Calculated properties

Crystal & Space group & Theory & Remark & Mean electron effective mass [m_e] \\
\hline
PbS$_2$Se$_2$Si & C2, No. 5 & DFT (PBEsol) & doubtful: the gap is so narrow that the bands may be inverted & 0.39 \\